Formula; Space group; Functional; Result
K₂TaSbO₆; Imma, no. 74; r²SCAN; "unit cell volume 585.2 Å³; number of atoms in the cell 40"
LuLa3O; Pm-3m; r²SCAN; "unit cell volume 137.7 Å³; number of formula units Z 1"
SrCuAs (strontium copper arsenide); P6₃/mmc, no. 194; GGA-PBE; unit cell volume (6 atoms) 136.7 Å³
Ca₂BiSb₂ (calcium bismuth antimonide); Immm, no. 71; HSE; unit cell volume (10 atoms) 304.2 Å³
K₂AlTlTe₄ (potassium aluminum thallium telluride); I4̄2m, no. 121; BEEF-vdW; unit cell volume (Z = 2) 578.3 Å³
Ga₂S₃ (gallium sulfide); Cm, no. 8; HSE; "unit cell volume (Z = 4) 492.7 Å³; volume per atom 24.63 Å³"
CsRbCu₂SbP; P3̄m1, no. 164; GGA-PBEsol; "unit cell volume (12 atoms) 339.5 Å³; volume per atom 28.29 Å³"
zinc-blende BeS; F-43m; GGA-PBE; "unit cell volume (8 atoms) 116.6 Å³; volume per atom 14.57 Å³"
PbSiAs2; R3m; PBE+D3(BJ); "unit cell volume (hexagonal axes) 340.1 Å³; number of atoms in the cell 12"
AuGaO₂ (gold gallium oxide); P6₃/mmc, no. 194; GGA-PBEsol; unit cell volume (8 atoms) 95.85 Å³
rock-salt GaN; -; SevenNet-0+D3(BJ) (machine-learned potential); "unit cell volume 76.71 Å³; number of atoms in the cell 8"
C₁₀H₈Br₂I₂Sb₂Pt; P1̄, no. 2; r2SCAN+D3(BJ); "unit cell volume (25 atoms) 394.1 Å³; volume per atom 15.76 Å³"
Ir₁₂Co₂Ni intermetallic; I4/m, no. 87; PET-OMat-S (machine-learned potential); unit cell volume (Z = 2) 414.7 Å³
Sc2TaAsN4; P-6m2; GGA-PBE; unit cell volume (Z = 1) 90.90 Å³
Y2FeZnC; P4/mmm; HSE12s; "unit cell volume 88.66 Å³; number of formula units Z 1"
KRbTiF₄Cl₂; Cm, no. 8; PBE0; "unit cell volume 385.5 Å³; number of atoms in the cell 18; volume per atom 21.41 Å³"